First-principles data

Au1 Mg1 Pt1 (space group Cm, monoclinic) | r²SCAN | elastic modulus c11: 210 GPa | elastic modulus c12: 126 GPa | elastic modulus c13: 101 GPa | elastic modulus c22: 204 GPa | elastic modulus c23: 113 GPa | elastic modulus c33: 239 GPa
Bi4 Ca2 Sc3 (space group P2₁/c, monoclinic) | r2SCAN+rVV10 | elastic modulus c46: 2.4 GPa
Cu2 La3 Sn4 (space group C2/m, monoclinic) | r²SCAN | elastic modulus c44: 45.6 GPa | elastic modulus c55: 35.5 GPa | elastic modulus c66: 43.0 GPa | elastic modulus c15: -14.9 GPa | elastic modulus c25: -3.1 GPa | elastic modulus c35: -12.9 GPa
C₁₁H₉CuN₂O₆P (space group P1̄, triclinic) | r2SCAN+rVV10 | elastic modulus c11: 24.9 GPa | elastic modulus c12: 16.7 GPa | elastic modulus c13: 10.2 GPa | elastic modulus c22: 34.6 GPa | elastic modulus c23: 26.0 GPa | elastic modulus c33: 38.4 GPa
elpasolite K₂NaScF₆ | r²SCAN | elastic modulus c11: 101 GPa | elastic modulus c12: 21.2 GPa | elastic modulus c44: 21.9 GPa
Ba1 La4 Se5 (space group C2/m, monoclinic) | r2SCAN+rVV10 | elastic modulus c11: 97.2 GPa | elastic modulus c12: 63.4 GPa | elastic modulus c13: 42.4 GPa | elastic modulus c22: 111 GPa | elastic modulus c23: 27.4 GPa | elastic modulus c33: 129 GPa
NiMnSc2O6 (space group P21/c) | r2SCAN+U | elastic modulus c46: 0.7 GPa
Ga8 Pd2 Rh1 (space group C2/m, monoclinic) | r²SCAN | elastic modulus c11: 151 GPa | elastic modulus c12: 78.2 GPa | elastic modulus c13: 66.8 GPa | elastic modulus c22: 142 GPa | elastic modulus c23: 86.6 GPa | elastic modulus c33: 173 GPa
Cd3 S1 Se2 (space group Cc, monoclinic) | r2SCAN+rVV10 and r2SCAN | elastic modulus c44: 12.9 GPa | elastic modulus c55: 12.8 GPa | elastic modulus c66: 17.7 GPa | elastic modulus c15: 6.9 GPa | elastic modulus c25: -6.8 GPa | elastic modulus c35: -0.1 GPa
Ga1 Mn1 V2 (space group Immm, orthorhombic) | r²SCAN | elastic modulus c11: 131 GPa | elastic modulus c12: 80.7 GPa | elastic modulus c13: 69.7 GPa | elastic modulus c22: 189 GPa | elastic modulus c23: 65.7 GPa | elastic modulus c33: 177 GPa
NbIr7 (space group Fm-3m) | r²SCAN | elastic modulus c11: 582 GPa | elastic modulus c12: 240 GPa | elastic modulus c44: 271 GPa
C₈H₄N₂O₂ (space group P2₁/c, monoclinic) | r2SCAN+rVV10 | elastic modulus c44: 3.9 GPa | elastic modulus c55: 13.7 GPa | elastic modulus c66: 10.5 GPa | elastic modulus c15: 6.4 GPa | elastic modulus c25: -1.3 GPa | elastic modulus c35: 6.6 GPa